According to DFT-r2SCAN, ScPSe in Pnma has a mean atoms-in-molecules (AIM) charge on Sc of 1.72 e, a mean atoms-in-molecules (AIM) charge on P of -0.61 e and a mean atoms-in-molecules (AIM) charge on Se of -1.11 e.

At the r²SCAN+rVV10 level, chalcopyrite silver gallium selenide shows a mean atoms-in-molecules (AIM) charge on Ag of 0.34 e, a mean atoms-in-molecules (AIM) charge on Ga of 1.09 e and a mean atoms-in-molecules (AIM) charge on Se of -0.71 e.

At the r²SCAN+rVV10 level, Cs2(O2)Br in C2/m shows a mean atoms-in-molecules (AIM) charge on Cs of 0.86 e, a mean atoms-in-molecules (AIM) charge on Br of -0.82 e and a mean atoms-in-molecules (AIM) charge on O of -0.44 e.

At the DFT-r2SCAN level, Sr2MnMoN4 in Pmmn shows a mean atoms-in-molecules (AIM) charge on Sr of 1.50 e, a mean atoms-in-molecules (AIM) charge on Mn of 1.26 e, a mean atoms-in-molecules (AIM) charge on Mo of 2.08 e and a mean atoms-in-molecules (AIM) charge on N of -1.58 e.